DFT results

When CuPt2Nb [P4/mmm] is calculated with DFT-r2SCAN, the magnitude of the Cu quadrupole coupling constant is 3.15 MHz and the position of the highest-frequency peak in the copper NQR spectrum is 1.58 MHz.
When ordered Hf0.5Ti0.5W7 [Cmmm] is calculated with DFT-r2SCAN, the magnitude of the Ti quadrupole coupling constant is 4.35 MHz and the position of the highest-frequency peak in the titanium NQR spectrum is 0.931 MHz.
When C9H18Cl2N6OS [P-1] is calculated with r2SCAN+rVV10, the magnitude of the S quadrupole coupling constant is 33.6 MHz and the position of the highest-frequency peak in the sulfur NQR spectrum is 19.3 MHz.
When NaBaFe2F9 [P21/c] is calculated with r2SCAN+U, the magnitude of the Ba quadrupole coupling constant is 31.7 MHz and the position of the highest-frequency peak in the barium NQR spectrum is 16.2 MHz.
When NH4CaCl3 [Pmc21] is calculated with DFT-r2SCAN, the magnitude of the N quadrupole coupling constant is 0.108 MHz and the position of the highest-frequency peak in the nitrogen NQR spectrum is 0.108 MHz.
When ZnCo2Ta2 [P4/mbm] is calculated with DFT-r2SCAN, the magnitude of the Co quadrupole coupling constant is 59.0 MHz, the position of the highest-frequency peak in the cobalt NQR spectrum is 12.6 MHz, the zz component of the Zn electric-field-gradient tensor in its principal axis system is 4.22 ×10²¹ V/m², the electric field gradient asymmetry η at the zinc nucleus is 0.00, the magnitude of the Zn quadrupole coupling constant is 12.4 MHz and the position of the highest-frequency peak in the zinc NQR spectrum is 3.73 MHz.
When Au2GdLi [P63/mmc] is calculated with DFT-r2SCAN, the magnitude of the Gd quadrupole coupling constant is 291 MHz and the position of the highest-frequency peak in the gadolinium NQR spectrum is 146 MHz.
When ZnMg2 [I4/mcm] is calculated with DFT-r2SCAN, the magnitude of the Zn quadrupole coupling constant is 4.95 MHz and the position of the highest-frequency peak in the zinc NQR spectrum is 1.48 MHz.
When MoTiTe3F [P3m1] is calculated with r2SCAN+rVV10, the magnitude of the Mo quadrupole coupling constant is 3.12 MHz, the position of the highest-frequency peak in the molybdenum NQR spectrum is 0.937 MHz, the zz component of the F electric-field-gradient tensor in its principal axis system is -5.91 ×10²¹ V/m² and the electric field gradient asymmetry η at the fluorine nucleus is 0.00.
We ran r2SCAN+rVV10 on ReTlNaCl6 [P-31c] and found that its magnitude of the Cl quadrupole coupling constant is 30.1 MHz and its position of the highest-frequency peak in the chlorine NQR spectrum is 15.1 MHz.
We ran r2SCAN+rVV10 on C2H2F3KO4S [P21/c] and found that its magnitude of the S quadrupole coupling constant is 10.6 MHz and its position of the highest-frequency peak in the sulfur NQR spectrum is 5.30 MHz.
When GaHf4Ge [I422] is calculated with DFT-r2SCAN, the magnitude of the Ga quadrupole coupling constant is 41.1 MHz, the position of the highest-frequency peak in the gallium NQR spectrum is 20.6 MHz, the zz component of the Ge electric-field-gradient tensor in its principal axis system is 8.98 ×10²¹ V/m², the electric field gradient asymmetry η at the germanium nucleus is 0.00, the magnitude of the Ge quadrupole coupling constant is 42.6 MHz and the position of the highest-frequency peak in the germanium NQR spectrum is 7.10 MHz.
We ran DFT-r2SCAN on K3NaO5N2 [Immm] and found that its magnitude of the N quadrupole coupling constant is 5.80 MHz and its position of the highest-frequency peak in the nitrogen NQR spectrum is 4.82 MHz.
When NiTa2As [Amm2] is calculated with DFT-r2SCAN, the magnitude of the As quadrupole coupling constant is 26.7 MHz and the position of the highest-frequency peak in the arsenic NQR spectrum is 14.3 MHz.
We ran DFT-r2SCAN on RuMnV4 [P4/mmm] and found that its magnitude of the Ru quadrupole coupling constant is 32.9 MHz and its position of the highest-frequency peak in the ruthenium NQR spectrum is 9.88 MHz.
We ran r2SCAN+rVV10 on CoLaCa [C2/m] and found that its magnitude of the La quadrupole coupling constant is 41.3 MHz, its position of the highest-frequency peak in the lanthanum NQR spectrum is 8.47 MHz, its zz component of the Co electric-field-gradient tensor in its principal axis system is -4.56 ×10²¹ V/m², its electric field gradient asymmetry η at the cobalt nucleus is 0.21, its magnitude of the Co quadrupole coupling constant is 46.3 MHz and its position of the highest-frequency peak in the cobalt NQR spectrum is 9.88 MHz.
We ran r2SCAN+U on TiLaCaO4 [Aem2] and found that its magnitude of the La quadrupole coupling constant is 75.3 MHz, its position of the highest-frequency peak in the lanthanum NQR spectrum is 15.4 MHz, its zz component of the Ti electric-field-gradient tensor in its principal axis system is -8.57 ×10²¹ V/m², its electric field gradient asymmetry η at the titanium nucleus is 0.09, its magnitude of the Ti quadrupole coupling constant is 51.2 MHz and its position of the highest-frequency peak in the titanium NQR spectrum is 11.0 MHz.
We ran DFT-r2SCAN on RuCaSb [P4/nmm] and found that its magnitude of the Ru quadrupole coupling constant is 8.35 MHz, its position of the highest-frequency peak in the ruthenium NQR spectrum is 2.51 MHz, its zz component of the Sb electric-field-gradient tensor in its principal axis system is -4.66 ×10²¹ V/m², its electric field gradient asymmetry η at the antimony nucleus is 0.00, its magnitude of the Sb quadrupole coupling constant is 61.2 MHz and its position of the highest-frequency peak in the antimony NQR spectrum is 18.4 MHz.
When sodium calcium phosphate (NaCaPO4) [Cmcm] is calculated with DFT-r2SCAN, the magnitude of the Ca quadrupole coupling constant is 1.95 MHz, the position of the highest-frequency peak in the calcium NQR spectrum is 0.392 MHz, the zz component of the P electric-field-gradient tensor in its principal axis system is -1.36 ×10²¹ V/m² and the electric field gradient asymmetry η at the phosphorus nucleus is 0.85.
We ran r2SCAN+rVV10 on C22H18Cl2N2Pd [P-1] and found that its magnitude of the Cl quadrupole coupling constant is 37.2 MHz and its position of the highest-frequency peak in the chlorine NQR spectrum is 18.7 MHz.
When cesium lithium tungstate (CsLiWO4) [Cc] is calculated with DFT-r2SCAN, the magnitude of the Li quadrupole coupling constant is 0.019 MHz, the position of the highest-frequency peak in the lithium NQR spectrum is 0.010 MHz, the zz component of the W electric-field-gradient tensor in its principal axis system is -1.46 ×10²¹ V/m² and the electric field gradient asymmetry η at the tungsten nucleus is 0.79.
When C15H12BrNO [P21] is calculated with r2SCAN+rVV10, the magnitude of the N quadrupole coupling constant is 3.65 MHz, the position of the highest-frequency peak in the nitrogen NQR spectrum is 3.02 MHz, the zz component of the Br electric-field-gradient tensor in its principal axis system is 72.9 ×10²¹ V/m², the electric field gradient asymmetry η at the bromine nucleus is 0.12, the magnitude of the Br quadrupole coupling constant is 544 MHz and the position of the highest-frequency peak in the bromine NQR spectrum is 273 MHz.
When ScMgNi [Cmcm] is calculated with DFT-r2SCAN, the magnitude of the Mg quadrupole coupling constant is 6.08 MHz, the position of the highest-frequency peak in the magnesium NQR spectrum is 1.81 MHz, the zz component of the Ni electric-field-gradient tensor in its principal axis system is 5.95 ×10²¹ V/m², the electric field gradient asymmetry η at the nickel nucleus is 0.75, the magnitude of the Ni quadrupole coupling constant is 23.3 MHz and the position of the highest-frequency peak in the nickel NQR spectrum is 12.7 MHz.
We ran DFT-r2SCAN on SrLiSbS3 [P21/c] and found that its magnitude of the Sr quadrupole coupling constant is 23.8 MHz, its position of the highest-frequency peak in the strontium NQR spectrum is 3.85 MHz, its zz component of the Sb electric-field-gradient tensor in its principal axis system is -23.8 ×10²¹ V/m², its electric field gradient asymmetry η at the antimony nucleus is 0.34, its magnitude of the Sb quadrupole coupling constant is 312 MHz and its position of the highest-frequency peak in the antimony NQR spectrum is 91.6 MHz.